{"compound": "HfZr2VN4", "space_group": "#5", "system": "alternating spin-up and spin-down (110) planes", "method": "HISS", "density of electronic states g(E) within roughly 0.4 eV on either side of the Fermi level [states/eV per atom]": 0.181, "max. atomic spin moment m_s [Bohr magnetons]": 2.288, "energy difference E − E_FM (reference initialized as FM) [meV per V atom]": -43.45}
{"compound": "Sn7Ge4Si", "space_group": "#156", "system": "under biaxial strain of +2.4% in the (0001) plane", "method": "DFT-PBEsol", "density of electronic states g(E) within roughly 0.4 eV on either side of the Fermi level [states/eV per atom]": 0.139, "strain energy [meV per atom]": 10.21, "direction-averaged in-plane stress σ_ip (positive for tension) [GPa]": 2.257}
{"compound": "Ti3VC3", "space_group": "#63", "method": "DFT (LDA)", "density of electronic states g(E) within roughly 0.4 eV on either side of the Fermi level [states/eV per atom]": 0.466}
{"compound": "Sc5N4", "space_group": "#166", "system": "neutral N vacancy (VN) (site 1 of 2), calculated in a cell of 36 atoms", "method": "DFT (LDA)", "density of electronic states g(E) within roughly 0.4 eV on either side of the Fermi level [states/eV per atom]": 0.378}